Simulation summary

[r2SCAN+U+rVV10] NiO2F (P-1, no. 2): B_0 = 44 GPa
[r2SCAN+rVV10] MgPTe3 (R-3): B_0 = 24 GPa
[r2SCAN+rVV10] Ca3Sb2Te2S4 (R-3m, no. 166): B_0 = 41 GPa
[r2SCAN+rVV10] holmium antimonide (HoSb) (Fm-3m, no. 225): B_0 = 68 GPa
[r2SCAN] NaInCr2O8·2H2O (C2/m, no. 12): B_0 = 45 GPa
[r2SCAN] KSbTeO6 (Imma, no. 74): B_0 = 125 GPa
[PBEsol] Ca2Ga4Se5S3 (P1): B_0 = 39 GPa
[r2SCAN+U] K2Co3(SO4)3(OH)2·2H2O (Cmc2_1, no. 36): B_0 = 47 GPa
[r2SCAN] MoMnN (P4/nmm, no. 129): B_0 = 205 GPa
[PBEsol] BaN2 (C2/c): B_0 = 58 GPa
[PET-OMat-S (machine-learned potential)] Ba4SbCl5 (Immm, no. 71): B_0 = 22 GPa
[r2SCAN] Zr2GeSb (R-3m, no. 166): B_0 = 106 GPa